Calculated properties

Calculations on Co2Fr3Cl8 in R-3m, #166 with r²SCAN+U+rVV10 yield a unit cell volume (hexagonal axes, 39 atoms) of 1276 Å³ and a volume per atom of 32.71 Å³. Calculations on ordered Ba0.5Sr0.5TiO3 in I4mm, #107 with PBE yield a cell volume V (20 atoms) of 258.2 Å³. With PBEsol, we obtain for AgY5 in P4/mmm, #123 a volume of the unit cell (Z = 1) of 170.6 Å³ and a volume per atom of 28.43 Å³. Calculations on Be3Mn2Si in P6_3/mmc, #194 with r²SCAN yield a cell volume V (12 atoms) of 114.5 Å³.